First-principles data

LAK predicts that Ag5Mn (Cmmm) (remark: another spin order may be lower) has a magnetic moment of 4.32 μB/formula unit. HSE06 hybrid DFT gives BiGeAsO6 (R3) a magnetic moment of 0.00 μB/formula unit. r2SCAN meta-GGA gives Rh2Si (Pnma) a magnetic moment of 0.00 μB/formula unit. PBEsol+SOC predicts that CoPt (Pmma) (remark: not the ground state) has a magnetic moment of 0.00 μB/formula unit. r2SCAN meta-GGA predicts that PdNi7 (Fm-3m) has a magnetic moment of 5.64 μB/formula unit. HSE06 hybrid DFT predicts that In3AlAs4 (I-42m) has a magnetic moment of 0.00 μB/formula unit. r2SCAN meta-GGA gives BiCeNa2S4 (P2/m) a magnetic moment of 1.00 μB/formula unit. optB88-vdW predicts that Mn2SeTe (P3m1) (remark: not the ground state) has a magnetic moment of 9.83 μB/formula unit.